Simulation summary

Compound & Space group & Functional & Result \\
\hline
Fe$_3$TeO$_8$ & P2 & r2SCAN+U & unit cell volume 125.0 Å³; number of formula units Z 1; volume per atom 10.42 Å³ \\
TiGaO$_3$ & R3c & SevenNet-0 (machine-learned potential) & unit cell volume (hexagonal axes) 318.9 Å³; number of atoms in the cell 30 \\